Simulation summary

compound & space group & system & method & average DOS within approximately ±0.2 eV of the Fermi level [states/eV per atom] \\
\hline
tetragonal NbAg4 & No. 87 & -3% biaxial strain in (001), no Poisson relaxation & WC & 0.880 \\
tetragonal Ta2MoCo(110) slab & No. 123 & 8.9 Å slab & PBEsol & 0.803 \\